Simulation summary

Q: What does DFT (LDA) give for GeBiSbTe4 (I-4m2)?
A: The volume of the unit cell is 437.0 Å³ and the number of formula units Z is 2.

Q: What does r²SCAN+rVV10 give for Ti2HgSi2N5 (P3m1)?
A: The volume of the unit cell is 116.0 Å³ and the number of formula units Z is 1.

Task: estimate the N12 result for SrBaPBr (R3m).
Answer: volume of the unit cell (hexagonal axes) 402.9 Å³ and number of atoms in the cell 12

Task: estimate the DFT (r2SCAN) result for clinoenstatite (magnesium metasilicate) (P2_1/c).
Answer: volume of the unit cell 413.6 Å³ and number of atoms in the cell 40

Task: estimate the DFT (r2SCAN) result for Ni4PdPt3 (Pmm2).
Answer: volume of the unit cell (8 atoms) 105.0 Å³

Q: What does r²SCAN+rVV10 give for Cu3Mg2Li3Ge3 (Imm2)?
A: The volume of the unit cell is 318.3 Å³, the number of atoms in the cell is 22 and the volume per atom is 14.47 Å³.

Task: estimate the DFT (r2SCAN) result for MnCuAgSiTe4 (I-4).
Answer: volume of the unit cell 462.2 Å³, number of formula units Z 2 and volume per atom 28.89 Å³

Q: What does DFT (LDA) give for PdAg3 (P-6m2)?
A: The volume of the unit cell (4 atoms) is 62.26 Å³ and the volume per atom is 15.57 Å³.

Q: What does r²SCAN+rVV10 give for Ni2PdPtFe4 (Cmmm)?
A: The volume of the unit cell (16 atoms) is 198.7 Å³.

Q: What does rev-vdW-DF2 give for Sn3Si6C (Imm2)?
A: The volume of the unit cell is 446.1 Å³ and the number of atoms in the cell is 20.

Q: What does DFT-PBEsol give for Si3GeC4 (Amm2)?
A: The volume of the unit cell is 179.3 Å³ and the number of formula units Z is 2.

Q: What does DFT (r2SCAN) give for GdCuAl3 (I4mm)?
A: The volume of the unit cell is 182.6 Å³ and the number of formula units Z is 2.

Q: What does r²SCAN+rVV10 give for wurtzite beryllium oxide (P6_3mc)?
A: The volume of the unit cell (Z = 2) is 27.28 Å³.

Task: estimate the DFT (r2SCAN) result for Ti5O4 (I4/m).
Answer: volume of the unit cell (18 atoms) 186.5 Å³ and volume per atom 10.36 Å³

Task: estimate the HSE12s result for IrLu (P6_3/mmc).
Answer: volume of the unit cell 85.74 Å³ and number of atoms in the cell 4

Task: estimate the r²SCAN+rVV10 result for C13H11NOS (P2_1).
Answer: volume of the unit cell (Z = 2) 515.2 Å³

Task: estimate the r²SCAN+rVV10 result for InTlK2Te4 (I-42m).
Answer: volume of the unit cell (16 atoms) 545.8 Å³

Task: estimate the DFT (r2SCAN) result for Ni2YGe2 (I4/mmm).
Answer: volume of the unit cell (10 atoms) 159.0 Å³

Task: estimate the DFT-PBEsol result for distrontium silicide (Pnma).
Answer: volume of the unit cell (Z = 4) 385.0 Å³

Q: What does DFT-PBEsol give for Zn5Pd2Ba (Immm)?
A: The volume of the unit cell (Z = 2) is 299.9 Å³.

Task: estimate the OFR2 result for TiTa2CN2 (P-3m1).
Answer: volume of the unit cell (6 atoms) 62.49 Å³

Q: What does DFT (r2SCAN) give for copper(II) tantalate (Pmmm)?
A: The volume of the unit cell (72 atoms) is 849.6 Å³.

Q: What does PET-MAD-S 1.6 (machine-learned potential) give for copper (P4_132)?
A: The volume of the unit cell (20 atoms) is 233.1 Å³.

Q: What does BLYP give for Ba2HgP2 (I4/mmm)?
A: The volume of the unit cell is 381.7 Å³ and the number of formula units Z is 2.

Task: estimate the DFT-PBE result for Al8Cu2Ni5Ru (Cmmm).
Answer: volume of the unit cell 401.8 Å³ and number of formula units Z 2

Q: What does DFT (r2SCAN) give for In2Sc4N3 (R-3m)?
A: The volume of the unit cell (hexagonal axes) is 417.1 Å³ and the number of formula units Z is 3.

Q: What does r²SCAN+rVV10 give for CdMgCa2S4 (P2/m)?
A: The volume of the unit cell is 165.8 Å³ and the number of formula units Z is 1.

Q: What does DFT (r2SCAN) give for rock-salt scandium antimonide (Fm-3m)?
A: The volume of the unit cell (8 atoms) is 204.3 Å³.

Task: estimate the r²SCAN+rVV10 result for Li2ZrI6 (R-3).
Answer: volume of the unit cell (hexagonal axes) 916.9 Å³, number of formula units Z 3 and volume per atom 33.96 Å³

Q: What does PBEsol+SOC give for 1T-platinum ditelluride?
A: The volume of the unit cell (3 atoms) is 73.06 Å³.

Q: What does DFT (r2SCAN) give for AlIn3P2Sb2 (Pmm2)?
A: The volume of the unit cell (8 atoms) is 229.6 Å³ and the volume per atom is 28.70 Å³.

Q: What does DFT (r2SCAN) give for NbCaSr2O6 (C2/m)?
A: The volume of the unit cell is 288.2 Å³ and the number of formula units Z is 2.